| Compound | Space group | Method | Remark | Result |
|---|---|---|---|---|
| Ga2AlV3O12 | #12 | r2SCAN+U | - | mass density 4.25 g cm⁻³; E_compound − E_competing phases 21 meV atom⁻¹ |
| a-In25.5Ge8.6Zn5.1O60.7 | - | r2SCAN+rVV10 | a learned potential made the glass | ρ 6.21 g cm⁻³ |
| Li2PdH2 | #139 | r²SCAN | - | mass density 4.15 g cm⁻³; E_compound − E_competing phases -26 meV atom⁻¹; crystal binding energy relative to isolated atoms 2.85 eV/atom; D(EF) 0.07 per eV per atom |
| RbCa4P2As | #123 | HSE | - | mass density 2.287 g cm⁻³; average nearest-neighbor distance 3.019 Å; lattice constant a 5.008 Å; unit-cell parameter c 11.08 Å; average of the 4 shortest interatomic distances from the Ca site 2.941 Å |